Computed values

InAgGeTe4 (space group I-4), germanium antisite on the indium site (GeIn), in the growth that favours it most
functional: r²SCAN+rVV10 with HSE06 band edges
formation energy with Fermi level in mid gap: 0.32 eV

Bi2MgBa2 (space group Cmc21), oxygen on the bismuth site (OBi), site 4a at 0 0.17 0.73, in the growth that favours it most
functional: r²SCAN+rVV10 with HSE06 band edges
formation energy with Fermi level in mid gap: 2.46 eV

CaB4S7 (space group Pmn21), beryllium on the boron site (BeB), site 4b at 0.25 0.17 0.39, in the growth that favours it most
functional: r²SCAN with HSE06 band edges
remark: further charges may be stable
formation energy with Fermi level in mid gap: -0.03 eV

MgAl2O4 spinel (space group Fd-3m), Sc on Mg's site, in the growth that favours it most
functional: r²SCAN with HSE06 band edges
remark: further charges may be stable
formation energy with Fermi level in mid gap: -0.46 eV

AgLaBaSe2S (space group Cmcm), hydrogen in an interstitial position (H_i), in the growth that favours it most
functional: r²SCAN+rVV10 with HSE06 band edges
formation energy with Fermi level in mid gap: 1.70 eV

Ga2BaSe4 (space group Cccm), gallium vacancy defect (VGa), in the growth that favours it most
functional: r²SCAN+rVV10 with HSE06 band edges
formation energy with Fermi level in mid gap: 2.20 eV

BaAl2O7B2 (space group R32), hydrogen in an interstitial position (H_i), in the growth that favours it most
functional: r²SCAN with HSE06 band edges
formation energy with Fermi level in mid gap: 0.99 eV

InGaN2 (space group I-42d), N vacancy, in equilibrium with the phases into which the crystal would decompose
functional: r²SCAN with HSE06 band edges
remark: further charges may be stable
formation energy with Fermi level in mid gap: 0.92 eV

BeHgSe2 (space group I-42d), fluorine on the selenium site (FSe), in the growth that favours it most
functional: r²SCAN with HSE06 band edges
formation energy with Fermi level in mid gap: 1.45 eV

ZnSr2SbP (space group P21/m), lithium on the zinc site (LiZn), in the growth that favours it most
functional: r²SCAN+rVV10 with HSE06 band edges
formation energy with Fermi level in mid gap: 0.51 eV

zinc-blende gallium nitride (space group F-43m), phosphorus on the nitrogen site (PN), in the growth that favours it most
functional: r²SCAN with HSE06 band edges
formation energy with Fermi level in mid gap: 2.49 eV

AgTmSe2 (space group P212121), thulium vacancy defect (VTm), in the growth that favours it most
functional: r²SCAN with HSE06 band edges
remark: further charges may be stable
formation energy with Fermi level in mid gap: -0.31 eV

TiCu2Se3 (space group C2/m), fluorine on the selenium site (FSe), site 4i at 0.09 0 0.84, in the growth that favours it most
functional: r²SCAN with HSE06 band edges
remark: further charges may be stable
formation energy with Fermi level in mid gap: 1.54 eV

ZnMg2SeS2 (space group Cmc21), sulfur antisite on the selenium site (SSe), in the growth that favours it most
functional: r²SCAN with HSE06 band edges
formation energy with Fermi level in mid gap: -0.03 eV

Cu2BaSe2 (space group Pnma), magnesium on the copper site (MgCu), site 4c at 0.06 0.25 0.89, in the growth that favours it most
functional: r²SCAN with HSE06 band edges
remark: further charges may be stable
formation energy with Fermi level in mid gap: 1.46 eV

CuYBaTe2Se (space group Cmcm), barium vacancy defect (VBa), in the growth that favours it most
functional: r²SCAN+rVV10 with HSE06 band edges
formation energy with Fermi level in mid gap: 0.86 eV

2H-tungsten disulfide (space group P63/mmc), fluorine on the sulfur site (FS), in the growth that favours it most
functional: r²SCAN+rVV10 with HSE06 band edges
formation energy with Fermi level in mid gap: 1.84 eV

Al2CuAgTe4 (space group I-4), fluorine on the tellurium site (FTe), in the growth that favours it most
functional: r²SCAN+rVV10 with HSE06 band edges
formation energy with Fermi level in mid gap: 2.72 eV

CuSi2P3 (space group Cc), silicon antisite on the phosphorus site (SiP), site 4a at 0.12 0.25 0.88, in the growth that favours it most
functional: r²SCAN with HSE06 band edges
formation energy with Fermi level in mid gap: 0.49 eV

tin(II) oxide carbodiimide (Sn2O(CN2)) (space group Pccn), tin interstitial (Sn_i), in equilibrium with the phases into which the crystal would decompose
functional: r²SCAN with HSE06 band edges
remark: further charges may be stable
formation energy with Fermi level in mid gap: 2.14 eV

Sc3YSe6 (space group P21/m), hydrogen in an interstitial position (H_i), in the growth that favours it most
functional: r²SCAN with HSE06 band edges
formation energy with Fermi level in mid gap: 1.16 eV

C6H7BrO3 (space group P212121), fluorine on the oxygen site (FO), site 4a at 0.18 0.53 0.74, in equilibrium with the phases into which the crystal would decompose
functional: r²SCAN+rVV10 with HSE06 band edges
remark: Its formation energy is below zero at every Fermi level, so either the crystal takes up this defect in bulk, or a competing phase that would limit it isn't listed
formation energy with Fermi level in mid gap: -0.32 eV

half-Heusler AlLiGe, praseodymium on the lithium site (PrLi), in the growth that favours it most
functional: r²SCAN with HSE06 band edges
remark: further charges may be stable
formation energy with Fermi level in mid gap: 3.02 eV

lanthanum oxyorthosilicate (La2SiO5) (space group C2/c), oxygen vacancy defect (VO), site 8f at 0.02 0.09 0.89, in the growth that favours it most
functional: r²SCAN with HSE06 band edges
remark: further charges may be stable
formation energy with Fermi level in mid gap: -0.31 eV

wurtzite ZnTe (space group P63mc), Te on Zn's site, in the growth that favours it most
functional: r²SCAN+rVV10 with HSE06 band edges
formation energy with Fermi level in mid gap: 1.87 eV

LAO (LaAlO3) (space group Cmcm), magnesium on the lanthanum site (MgLa), site 8e at 0.33 0 0, in the growth that favours it most
functional: r²SCAN with HSE06 band edges
formation energy with Fermi level in mid gap: 1.77 eV

silver copper sulfide (AgCuS) (space group Pnma), phosphorus on the sulfur site (PS), in the growth that favours it most
functional: r²SCAN with HSE06 band edges
formation energy with Fermi level in mid gap: 1.15 eV

InGa7As8 (space group F-43m), Pr on In's site, in the growth that favours it most
functional: r²SCAN with HSE06 band edges
formation energy with Fermi level in mid gap: 2.68 eV

Cs2Te2 (space group Pbam), Se on Te's site, in the growth that favours it most
functional: r²SCAN+rVV10 with HSE06 band edges
formation energy with Fermi level in mid gap: 0.06 eV

BiSiSe3 (space group R-3), silicon vacancy defect (VSi), in the growth that favours it most
functional: r²SCAN+rVV10 with HSE06 band edges
remark: further charges may be stable
formation energy with Fermi level in mid gap: 0.53 eV

SnCdCu2Se3S (space group Cm), selenium vacancy defect (VSe), site 4b at 0.14 0.25 0.77, in the growth that favours it most
functional: r²SCAN with HSE06 band edges
remark: further charges may be stable
formation energy with Fermi level in mid gap: 1.08 eV

Ba2ScSbO6 (space group Fm-3m), Sc on Sb's site, in the growth that favours it most
functional: r²SCAN with HSE06 band edges
formation energy with Fermi level in mid gap: -1.50 eV